DFT results

zinc tetraphosphide (space group P41212, #92), hydrogen in an interstitial position (H_i); HSE06; (+/-) level relative to the valence band maximum: 1.08 eV; (+/-) level's depth below the conduction band minimum: 0.48 eV
Cu9Ta16O48 (space group Fmmm, #69); r2SCAN; net spin magnetisation including spin-orbit coupling: 6.98 μB per formula unit
Ca11Al14O32 (space group C2, #5), aluminum vacancy (V_Al), site 2a at 0 0.74 0; HSE06; (+/0) level relative to the valence band maximum: 1.32 eV; donor ionization energy (+/0): 3.57 eV; acceptor ionization energy (0/-): 1.58 eV; (0/-) level's depth below the conduction band minimum: 3.31 eV; (-/3-) level relative to the valence band maximum: 3.16 eV; (-/3-) level's depth below the conduction band minimum: 1.74 eV
FrRb2Ag3P2 (space group R-3m, #166); HSE06; calculated band gap: 2.0 eV
TiVIrAl (space group F-43m, #216); r2SCAN + SOC; orbital moment μ_L of Ti for spins parallel to the a axis: 0.016 μB; orbital moment μ_L of V for spins parallel to the a axis: 0.032 μB; orbital moment μ_L of Ir for spins parallel to the a axis: -0.006 μB
a-Se-As-Sb (31 at.% As and 15 at.% Sb, balance Se); a learned potential; dens.: 4.590 g/cc; atomic density (N): 32.856 atoms/nm³; average coordination number Z: 2.507
Sr2GaSiP (space group P21/m, #11), magnesium-for-gallium substitution (Mg_Ga), in the growth that favours it most; r2SCAN+rVV10 with HSE06 band edges; defect formation enthalpy with the Fermi energy at midgap: 0.95 eV
Y2NiIr3Ge4 (space group P-4m2, #115); r2SCAN; average Bader charge of Y: 1.82 e; average Bader charge of Ni: -0.13 e; average Bader charge of Ir: -1.40 e; average Bader charge of Ge: 0.18 e
(10-10)-oriented barium platinate surface (space group P63/mmc, #194); r2SCAN; surface energy per unit area: 0.8 J/m²
ordered BaSe0.8S0.2 (space group Immm, #71), bromine-for-selenium substitution (Br_Se), site 4j at 0.5 0 0.3, in the growth that favours it most; r2SCAN+rVV10 with HSE06 band edges; ΔE_f(q = +1) with the Fermi energy at the VBM: -2.65 eV; ΔE_f(q = 0) with the Fermi energy at the VBM: 0.15 eV
Fe3Ge2O8 (space group P21/c); r2SCAN+U; hole effective density of states (Nv) at 300 K: 1.4e+21 per cm³; energy separation to the next valence band of the same spin: 0.00 eV; E_VBM − E_VBM(opposite spin): 1.06 eV
C8H20Cl3NPd (space group Immm, #71); r2SCAN+rVV10; electric field gradient (EFG) V_zz at nitrogen nuclei: -0.26 ×10²¹ V/m²; EFG asymmetry parameter η at the N site: 0.73; unsigned quadrupole coupling constant (QCC) of N: 0.130 MHz; highest zero-field quadrupole resonance frequency of the N nuclei: 0.121 MHz
Na3O(OH) (space group Pnma, #62), (100) surface plane; r2SCAN; surface energy per unit area: 0.5 J/m²
tetragonal HfSiS (001) on top of tetragonal ZnGeP2 (100); r2SCAN+rVV10 (remark: this method failed a lab check: work of separation); work of separation (WoS): 0.209 J/m²
Sc4PdZnGa2 (space group R-3m, #166); r2SCAN; electric field gradient (EFG) V_zz at palladium nuclei: 1.71 ×10²¹ V/m²; EFG asymmetry parameter η at the Pd site: 0.00; unsigned quadrupole coupling constant (QCC) of Pd: 27.3 MHz; highest zero-field quadrupole resonance frequency of the Pd nuclei: 8.18 MHz; electric field gradient (EFG) V_zz at zinc nuclei: -0.62 ×10²¹ V/m²; EFG asymmetry parameter η at the Zn site: 0.00
LaCuO3 (space group R-3c), at 300 K; r2SCAN; median heat-carrier MFP: 2.7 nm; median group velocity v_g of the heat carriers: 2.6 km/s; median relaxation time τ of the heat carriers: 1.4 ps
RbNaMoS4 (space group P21/m); r2SCAN+rVV10 shifted to the HSE06 gap; 589 nm refractive index for polarization 47° off the c-axis: 2.65; refractive index for 589 nm light polarised at an angle of 28° to the a-axis: 2.67; real part of the refractive index for E ∥ b at 589 nm: 2.80
tantalum monoboride (space group Cmcm, #63); r2SCAN with the coupling to phonons; electronic heat capacity coefficient γ_el (r2SCAN functional): 1.18 mJ/(mol K²)
MnIn2SnCl6 (space group R-3); r2SCAN+U+rVV10; ⟨V_Bader⟩(Mn): 11.1 Å³; ⟨V_Bader⟩(In): 31.9 Å³; ⟨V_Bader⟩(Sn): 22.0 Å³; ⟨V_Bader⟩(Cl): 30.3 Å³
(331)-oriented full-Heusler Co2TiSi surface; r2SCAN; surface energy per unit area: 2.7 J/m²
Ag3In8Ga (space group Pm-3m, #221); r2SCAN (remark: metallic, and in good metals electrons carry most of the heat); ratio of bulk modulus to shear modulus: 3.58; compressional wave velocity: 3.11 km/s; transverse acoustic velocity: 1.40 km/s; mean sound speed: 1.58 km/s; T_D: 163 K; minimum phonon thermal conductivity: 0.39 W/mK
ordered Ta0.5Nb1.5Ru (space group Amm2, #38); MACE-MPA-0 (machine-learned potential); ΔE_f: -0.2 eV/atom
CuInAl4Se8 (space group C2, #5); r2SCAN; u_rms(Cu) along a at 298 K: 0.140 Å; u_rms(Cu) along b at 298 K: 0.139 Å; root mean square atomic displacement (Cu, ∥ c, 298 K): 0.135 Å; u_rms(In) along a at 298 K: 0.105 Å; u_rms(In) along b at 298 K: 0.116 Å; root mean square atomic displacement (In, ∥ c, 298 K): 0.105 Å
Tb3WO6(BO3) (space group P63, #173); r2SCAN; electric field gradient (EFG) V_zz at tungsten nuclei: -26.4 ×10²¹ V/m²; EFG asymmetry parameter η at the W site: 0.00; electric field gradient (EFG) V_zz at boron nuclei: 2.75 ×10²¹ V/m²; EFG asymmetry parameter η at the B site: 0.00; unsigned quadrupole coupling constant (QCC) of B: 2.70 MHz; highest zero-field quadrupole resonance frequency of the B nuclei: 1.35 MHz